Computed values

Calculations on trigonal Mg₂SeS in P3m1, no. 156 with r2SCAN yield an occupation n_4p per Se atom of 5.4, a mean energy of the filled selenium 4p states measured from the valence band edge of -1.28 eV, an occupation n_3p per S atom of 5.5 and a mean energy of the filled sulfur 3p states measured from the valence band edge of -1.75 eV.

With r2SCAN+rVV10, we obtain for BiZnO2F in P21/m an occupation n_6s per Bi atom of 1.7, a mean energy of the filled bismuth 6s states measured from the valence band edge of -8.28 eV, an occupation n_6p per Bi atom of 1.4, a mean energy of the filled bismuth 6p states measured from the valence band edge of -3.41 eV, an occupation n_3d per Zn atom of 9.9 and a mean energy of the filled zinc 3d states measured from the valence band edge of -4.28 eV.